First-principles data

Within r²SCAN, Co1 Hf1 Ni1 Ti1 (F-43m) is found to have a magnetisation of 0.005 T and a spin polarisation at Fermi level of -3 %.
Cl6 In1 Li1 U1 (P-31c) was studied in r²SCAN+U, where its magnetisation equals 0.085 T.
Within r²SCAN, Cu2 Ni5 Zn2 (C2/m) is found to have a magnetisation of 0.12 T and a spin polarisation at Fermi level of -43 %.
Within r²SCAN+U+rVV10, vanadium(IV) fluoride (VF4) (C2/c) is found to have a magnetisation of 0.19 T.
Ni3 Ru1 Si4 Y4 (P-4m2) was studied in r²SCAN, where its magnetisation equals 0.065 T and its spin polarisation at Fermi level equals 23 %.
Within r²SCAN+U, Ca1 F6 K1 Pu1 (P-31c) is found to have a magnetisation of 0.34 T.
Li4MnCr3(PO4)4 (Pm) was studied in r²SCAN+U, where its magnetisation equals 0.039 T.
Ce1 F8 V2 (C2/m) was studied in r²SCAN+U, where its magnetisation equals 0.078 T and its spin polarisation at Fermi level equals 2 %.